Simulation summary

With r2SCAN meta-GGA, we obtain for RbSbCl₆ (space group #15) (window: 120 400) a strongest Raman line between 120 and 400 cm⁻¹ of 319 cm⁻¹, a scattering efficiency of the strongest Raman line between 120 and 400 cm⁻¹ of 941.2 10⁻⁹ per cm and steradian, a scattering efficiency of all the Raman lines between 120 and 400 cm⁻¹, longitudinal ones aside of 1408.6 10⁻⁹ per cm and steradian, a share of the strongest Raman line between 120 and 400 cm⁻¹ in the spectrum's area of 62 % and a highest vibration at Γ, without the longitudinal shift of 350 cm⁻¹.
Calculations on NaYO₂ (space group #166) (window: 120 400) with DFT (PBEsol) yield a strongest Raman line between 120 and 400 cm⁻¹ of 363 cm⁻¹, a scattering efficiency of the strongest Raman line between 120 and 400 cm⁻¹ of 97.8 10⁻⁹ per cm and steradian, a scattering efficiency of all the Raman lines between 120 and 400 cm⁻¹, longitudinal ones aside of 97.8 10⁻⁹ per cm and steradian, a share of the strongest Raman line between 120 and 400 cm⁻¹ in the spectrum's area of 84 % and a highest vibration at Γ, without the longitudinal shift of 475 cm⁻¹.
Calculations on AcOCl (space group #129) (window: 120 400) with DFT (PBEsol) yield a strongest Raman line between 120 and 400 cm⁻¹ of 322 cm⁻¹, a scattering efficiency of the strongest Raman line between 120 and 400 cm⁻¹ of 76.4 10⁻⁹ per cm and steradian, a scattering efficiency of all the Raman lines between 120 and 400 cm⁻¹, longitudinal ones aside of 186.6 10⁻⁹ per cm and steradian, a share of the strongest Raman line between 120 and 400 cm⁻¹ in the area of all above 50 cm⁻¹, longitudinal ones aside of 24 % and a highest vibration at Γ, without the longitudinal shift of 444 cm⁻¹.
Calculations on Li₃NbO₄ (space group #63) with r2SCAN+rVV10 (remark: with a line 81% as strong at 275 cm⁻¹) yield a strongest Raman line between 120 and 400 cm⁻¹ of 357 cm⁻¹.
Calculations on Rb₄(N₃)₃I (space group #127) with r2SCAN+rVV10 (remark: with a line 92% as strong at 171 cm⁻¹) yield a strongest Raman line between 120 and 400 cm⁻¹ of 149 cm⁻¹.
Calculations on LaAl3Br12 (space group P3121) (window: 120 400) with r2SCAN+rVV10 yield a strongest Raman line between 120 and 400 cm⁻¹ of 215 cm⁻¹, a scattering efficiency of the strongest Raman line between 120 and 400 cm⁻¹ of 94.1 10⁻⁹ per cm and steradian, a scattering efficiency of all the Raman lines between 120 and 400 cm⁻¹, longitudinal ones aside of 238.3 10⁻⁹ per cm and steradian, a share of the strongest Raman line between 120 and 400 cm⁻¹ in the spectrum's area of 21 % and a highest vibration at Γ, without the longitudinal shift of 474 cm⁻¹.